First-principles data

When ScPtNiSn (F-43m) is calculated with HSE06, the lowest optical phonon frequency at Γ (imaginary shown as negative) is 40.37 cm-1.

We ran MACE-MPA-0 (machine-learned potential) on B2BaO6Y (R-3) and found that its lowest optical phonon frequency at Γ (imaginary shown as negative) is 40.81 cm-1.

When BaSrMgMoO6 (F-43m) (at 15 GPa) is calculated with PBEsol, the lowest optical phonon frequency at Γ (imaginary shown as negative) is -72.02 cm-1, the ⟨ε_∞⟩ is 5.049, the long-wavelength index of refraction (isotropic average) is 2.247 and the birefringence (n_e − n_o) is 0.000.

We ran PET-OMat-S (machine-learned potential) on WMo4 (R-3m) and found that its lowest optical phonon frequency at Γ (imaginary shown as negative) is 167.9 cm-1.

When Au2RhSc (P4/mmm) ([110] axis strained uniaxially by +3%) is calculated with r2SCAN, the lowest optical phonon frequency at Γ (imaginary shown as negative) is 93.51 cm-1.

We ran PBEsol on CdZn5Te6 (P-4m2) and found that its lowest optical phonon frequency at Γ (imaginary shown as negative) is 31.79 cm-1, its isotropic average of the lattice thermal conductivity tensor at 300 K is 7.820 W/m-K, its lattice thermal conductivity perpendicular to the c axis at 300 K is 8.802 W/m-K, its lattice thermal conductivity κ_L along c at 300 K is 5.856 W/m-K and its isotropic average of the lattice thermal conductivity tensor at 300 K in the absence of isotopic disorder is 8.014 W/m-K.

We ran MACE-MPA-0 (machine-learned potential) on YVOSe2 (C2/m) and found that its lowest optical phonon frequency at Γ (imaginary shown as negative) is 60.58 cm-1.

We ran MACE-MPA-0 (machine-learned potential) on CuIn2AsSe2 (I-4m2) and found that its lowest optical phonon frequency at Γ (imaginary shown as negative) is 47.88 cm-1.